[r2SCAN+rVV10] Tl2O [R-3m]: vibrational entropy at 50 K = 32.1 J/(mol K), vibrational entropy at 100 K = 66.3 J/(mol K), vibrational entropy at 200 K = 110.7 J/(mol K), vibrational entropy at 298 K = 138.9 J/(mol K), vibrational entropy at 600 K = 189.9 J/(mol K), vibrational entropy at 1000 K = 228.0 J/(mol K); vs measured: standard entropy 126 J/(mol K) (hexagonal, 298 K)
[r2SCAN+U] MoNb9O25 [C2]: heat capacity at constant volume (50 K) = 91 J/(mol K), heat capacity at constant volume (100 K) = 273 J/(mol K), heat capacity at constant volume (200 K) = 532 J/(mol K), heat capacity at constant volume (298 K) = 662 J/(mol K), heat capacity at constant volume (600 K) = 805 J/(mol K), heat capacity at constant volume (1000 K) = 847 J/(mol K)
[PBEsol+DMFT] InAgNiAu [F222]: electronic specific heat coefficient = 5.920 mJ/(mol K²)
[r2SCAN] Rh5ZrHf4 [P4/mmm]: energy above the convex hull = 74 meV/atom, cohesive energy Ec = 6.70 eV per atom, density of states at the Fermi level = 0.78 per eV per atom, unenhanced Sommerfeld coefficient γ = 18.4 mJ/(mol K²), ρ = 12.64 g/cm^3, formation energy per atom including spin-orbit coupling = -0.871 eV per atom
[PBEsol] Ti6PdAg [Pm-3]: lowest zone-center optical phonon frequency (negative if imaginary) = 130.6 cm-1, mean linear thermal expansivity at 300 K = 9.759 ppm/°C, Grüneisen γ(300 K) = 1.638, molar heat capacity at constant pressure and 300 K = 196.56 J/(mol K), entropy (298.15 K) = 253.44 J/(mol K)
[r2SCAN] RhNiAs [P4/nmm]: heat capacity at constant volume (50 K) = 18.0 J/(mol K), heat capacity at constant volume (100 K) = 44.4 J/(mol K), heat capacity at constant volume (200 K) = 64.2 J/(mol K), heat capacity at constant volume (298 K) = 69.6 J/(mol K), heat capacity at constant volume (600 K) = 73.5 J/(mol K), heat capacity at constant volume (1000 K) = 74.4 J/(mol K)
[r2SCAN+rVV10] Ca6N2Te3 [R-3c]: heat capacity at constant volume (50 K) = 76 J/(mol K), heat capacity at constant volume (100 K) = 158 J/(mol K), heat capacity at constant volume (200 K) = 227 J/(mol K), heat capacity at constant volume (298 K) = 250 J/(mol K), heat capacity at constant volume (600 K) = 267 J/(mol K), heat capacity at constant volume (1000 K) = 272 J/(mol K)
[r2SCAN] chalcopyrite ZnSiP2: vibrational entropy at 50 K = 6.0 J/(mol K), vibrational entropy at 100 K = 23.6 J/(mol K), vibrational entropy at 200 K = 60.4 J/(mol K), vibrational entropy at 298 K = 91.2 J/(mol K), vibrational entropy at 600 K = 154.4 J/(mol K), vibrational entropy at 1000 K = 203.6 J/(mol K); vs measured: standard entropy 83.6 J/(mol K) (298 K, integrated from measured Cp, low-temperature calorimetry)
[r2SCAN] MoNb6Ti [Cmmm]: energy above the convex hull = 19 meV/atom, cohesive energy Ec = 6.13 eV per atom, density of states at the Fermi level = 1.21 per eV per atom, unenhanced Sommerfeld coefficient γ = 22.80 mJ/(mol K²), ρ = 8.29 g/cm^3
[r2SCAN] SrGaSn [P63/mmc]: energy above the convex hull = 0.0 meV/atom, cohesive energy Ec = 3.27 eV per atom, density of states at the Fermi level = 0.17 per eV per atom, unenhanced Sommerfeld coefficient γ = 1.20 mJ/(mol K²), ρ = 5.38 g/cm^3, formation energy per atom including spin-orbit coupling = -0.636 eV per atom
[PBEsol+DMFT] V3W3N4 [P4mm], (110) surface, 4.1 Å film: electronic specific heat coefficient = 12.79 mJ/(mol K²)
[r2SCAN] amorphous Fe-B-Co (10 at.% B and 6 at.% Co, balance Fe) (remark: a learned potential made the glass): S_vib at T = 300 K = 3.33 k_B per atom, zero-point vibrational energy (ZPVE) = 42.0 meV/atom
[r2SCAN+rVV10] TaCr2Se6 [C2/m]: energy above the convex hull = 26 meV/atom, cohesive energy Ec = 4.34 eV per atom, density of states at the Fermi level = 0.33 per eV per atom, unenhanced Sommerfeld coefficient γ = 6.93 mJ/(mol K²), ρ = 6.36 g/cm^3, formation energy per atom including spin-orbit coupling = -0.777 eV per atom
[PBEsol+DMFT] NbHf3CN2 [Imm2]: electronic specific heat coefficient = 6.965 mJ/(mol K²)
[r2SCAN, harmonic] Mg2LiSi4N7 [P21]: upper bound over lower bound of the lowest forbidden phonon frequency range (DFT-r2SCAN, 1 if there is none) = 1, vibrational zero-point energy at the r²SCAN level = 102.2 meV/atom, DFT (r2SCAN) vibrational entropy at T = 298 K = 144 J/(mol K)
[PBEsol+DMFT] L12 Ni3Pt, +1.2% [110]/[001] shear strain: electronic specific heat coefficient = 41.16 mJ/(mol K²)
[r2SCAN] IrIn3Sn [C2/m]: energy above the convex hull = 126 meV/atom, cohesive energy Ec = 3.62 eV per atom, density of states at the Fermi level = 0.50 per eV per atom, unenhanced Sommerfeld coefficient γ = 5.85 mJ/(mol K²), ρ = 9.03 g/cm^3, formation energy per atom including spin-orbit coupling = -0.100 eV per atom
[PBEsol+DMFT] NiMoFe2Ta2 [C2/m]: electronic specific heat coefficient = 22.242 mJ/(mol K²)
[r2SCAN] FeMn [P4/mmm]: energy above the convex hull = 62 meV/atom, cohesive energy Ec = 3.89 eV per atom, density of states at the Fermi level = 0.42 per eV per atom, unenhanced Sommerfeld coefficient γ = 1.96 mJ/(mol K²), ρ = 7.25 g/cm^3
[r2SCAN] Cs4Pa3Si4O17 [C2/m]: energy above the convex hull = 0.0 meV/atom, cohesive energy Ec = 6.36 eV per atom, density of states at the Fermi level = 0.40 per eV per atom, unenhanced Sommerfeld coefficient γ = 26.3 mJ/(mol K²), ρ = 5.26 g/cm^3, formation energy per atom including spin-orbit coupling = -3.197 eV per atom
[PBEsol+DMFT] Ni6Pd2N(111) surface [Fm-3m], thickness t = 4.2 Å: electronic specific heat coefficient = 100.71 mJ/(mol K²)
[PBEsol+DMFT] MoTaNb2 [C2/m]: electronic specific heat coefficient = 11.196 mJ/(mol K²)
[r2SCAN] Fe2Zr3Si3 [Cmcm]: heat capacity at constant volume (50 K) = 28.8 J/(mol K), heat capacity at constant volume (100 K) = 91.2 J/(mol K), heat capacity at constant volume (200 K) = 155.2 J/(mol K), heat capacity at constant volume (298 K) = 176.8 J/(mol K), heat capacity at constant volume (600 K) = 193.6 J/(mol K), heat capacity at constant volume (1000 K) = 197.6 J/(mol K)
[PBEsol+DMFT] NbZr2CN2 [I4/mmm]: electronic specific heat coefficient = 4.344 mJ/(mol K²)